Q: What does r2SCAN meta-GGA give for orthorhombic GaAlO₃ [Pna2₁]?
A: The vibrational contribution to the entropy at 50 K is 2.5 J/(mol K), the vibrational contribution to the entropy at 100 K is 12.5 J/(mol K), the vibrational contribution to the entropy at 200 K is 42.0 J/(mol K), the vibrational contribution to the entropy at 298 K is 72.0 J/(mol K), the vibrational contribution to the entropy at 600 K is 142.0 J/(mol K) and the vibrational contribution to the entropy at 1000 K is 201.5 J/(mol K).

Q: What does r2SCAN meta-GGA give for tetragonal CrFe₂Ni [I4/mmm]?
A: The E_hull is 90 meV per atom, the E_coh is 4.34 eV atom⁻¹, the electronic DOS g(EF) is 0.54 per eV per atom, the unenhanced Sommerfeld coefficient γ is 5.12 mJ/(mol K²) and the theoretical density is 7.86 g cm⁻³.

Task: estimate the r2SCAN meta-GGA result for trigonal InSiCN [P3m1].
Answer: lowest zone-center optical phonon frequency (negative if imaginary) 164.3 cm^-1, orientation-averaged linear thermal expansion coefficient αL(300 K) 3.397 ppm/°C, linear thermal expansion coefficient perpendicular to the c axis at 300 K 3.841 ppm/°C, CTE ∥ c at 300 K 2.508 ppm/°C, Grüneisen constant γ at 300 K 0.816 and isobaric heat capacity Cp at T = 300 K 66.36 J/(mol K)

Task: estimate the r2SCAN meta-GGA result for Hf3TiZn2 [P4mm].
Answer: E_hull 10 meV per atom, E_coh 4.64 eV atom⁻¹, electronic DOS g(EF) 0.76 per eV per atom, unenhanced Sommerfeld coefficient γ 10.80 mJ/(mol K²), theoretical density 10.59 g cm⁻³ and formation energy per atom including spin-orbit coupling -0.189 eV atom⁻¹

Task: estimate the PBEsol+DMFT result for Y2Mo2C3 [C2/m].
Answer: electronic specific heat coefficient 4.270 mJ/(mol K²)

Q: What does r2SCAN meta-GGA give for tetragonal La₂Ru₇B₈ [P4₂/m]?
A: The E_hull is 0.0 meV per atom, the E_coh is 6.54 eV atom⁻¹, the electronic DOS g(EF) is 0.11 per eV per atom, the unenhanced Sommerfeld coefficient γ is 4.6 mJ/(mol K²) and the theoretical density is 8.46 g cm⁻³.

Q: What does r2SCAN, harmonic, at constant volume give for monoclinic Ag₂MgSiSeS₃ [Cm]?
A: The isochoric heat capacity at 298 K from r2SCAN harmonic lattice dynamics is 178.4 J/(mol K).

Q: What does r2SCAN meta-GGA give for rhombohedral Zr₂CuZn₁₆ [R3m]?
A: The E_hull is 9 meV per atom, the E_coh is 2.24 eV atom⁻¹, the electronic DOS g(EF) is 0.21 per eV per atom, the unenhanced Sommerfeld coefficient γ is 9.5 mJ/(mol K²) and the theoretical density is 7.77 g cm⁻³.

Task: estimate the r2SCAN+rVV10 result for amorphous Si56Al38Ca6 oxide (remark: a learned potential made the glass).
Answer: S_vib at T = 300 K 1.73 k_B per atom and zero-point energy 97.8 meV per atom

Q: What does PBEsol+DMFT give for β1-Ni₃Si?
A: The electronic specific heat coefficient is 7.112 mJ/(mol K²).

Task: estimate the r2SCAN meta-GGA result for L21 Ru₂NbAl.
Answer: E_hull 0.0 meV per atom, E_coh 6.40 eV atom⁻¹, electronic DOS g(EF) 0.04 per eV per atom, unenhanced Sommerfeld coefficient γ 0.32 mJ/(mol K²) and theoretical density 9.18 g cm⁻³

Q: What does r2SCAN meta-GGA give for TmTi2Ga4 [I4/mmm]?
A: The E_hull is 1 meV per atom, the electronic DOS g(EF) is 0.50 per eV per atom, the unenhanced Sommerfeld coefficient γ is 8.26 mJ/(mol K²), the theoretical density is 7.42 g cm⁻³ and the net moment of the non-4f electrons is 0.00 μB per formula unit.

Task: estimate the r2SCAN meta-GGA result for SrPd2Ag10 [Fmmm].
Answer: E_hull 32 meV per atom, E_coh 3.10 eV atom⁻¹, electronic DOS g(EF) 0.30 per eV per atom, unenhanced Sommerfeld coefficient γ 9.2 mJ/(mol K²) and theoretical density 9.36 g cm⁻³

Q: What does PET-OMAD-S (machine-learned potential) give for half-Heusler ScNiSb?
A: The orientation-averaged linear thermal expansion coefficient αL(300 K) is 10.77 ppm/°C, the Grüneisen constant γ at 300 K is 1.639, the isobaric heat capacity Cp at T = 300 K is 71.07 J/(mol K) and the entropy at 298.15 K is 92.34 J/(mol K).

Q: What does r2SCAN+rVV10 give for amorphous B₀.₄₅Al₀.₃₂P₀.₂₃O₁.₇₃ (remark: a learned potential made the glass)?
A: The S_vib at T = 300 K is 1.64 k_B per atom and the zero-point energy is 113 meV per atom.

Task: estimate the r2SCAN meta-GGA result for tetragonal CuAlSiSe₄ [I-4].
Answer: molar heat capacity at constant volume at 50 K 52.5 J/(mol K), molar heat capacity at constant volume at 100 K 100.1 J/(mol K), molar heat capacity at constant volume at 200 K 142.8 J/(mol K), molar heat capacity at constant volume at 298 K 158.2 J/(mol K), molar heat capacity at constant volume at 600 K 170.1 J/(mol K) and molar heat capacity at constant volume at 1000 K 172.9 J/(mol K)